Computed values

Crystal; Space group; Theory; Result
BaPt2S3; P41212; r2SCAN meta-GGA; unit cell volume (Z = 4) 575.3 Å³
Cs3TaTe4; No. 161; DFT (PBE); "unit cell volume (hexagonal axes) 2411 Å³; number of formula units Z 6; volume per atom 50.22 Å³"
Mo3NbTaW; No. 11; r2SCAN meta-GGA; "unit cell volume (12 atoms) 196.4 Å³; volume per atom 16.37 Å³"
WMo2Se2S16; P312; HSE06+D3; "unit cell volume 1521 Å³; number of formula units Z 3; volume per atom 24.15 Å³"